DFT results

formula & symmetry & method & result \\
\hline
In₂YN₃ & Immm & GGA-PBE & unit-cell volume 163.7 Å³; number of formula units Z 2; volume per atom 13.64 Å³ \\
ThCuKS₃ & Cmcm & r²SCAN+rVV10 & unit-cell volume (Z = 4) 586.1 Å³; volume per atom 24.42 Å³ \\
InPt₄U & F4̄3m & GGA-PBE & unit-cell volume 445.4 Å³; number of formula units Z 4; volume per atom 18.56 Å³ \\
SmSI-type hafnium nitride chloride & - & r²SCAN+D4 & unit-cell volume (hexagonal axes, 18 atoms) 308.9 Å³ \\
Sc2Pd2LiAu & Amm2 & PET-MAD-S 1.6 (machine-learned potential) & unit-cell volume (Z = 2) 206.4 Å³ \\
PbZn3Se2Te2 & R3m & PET-MAD-S 1.6 (machine-learned potential) & unit-cell volume (hexagonal axes) 725.6 Å³; number of atoms in the cell 24; volume per atom 30.23 Å³ \\
MoW & Cmmm & r²SCAN & unit-cell volume 189.4 Å³; number of formula units Z 6 \\
Mo₃KS₃ & P6₃/m & GGA-PBE & unit-cell volume (14 atoms) 310.8 Å³ \\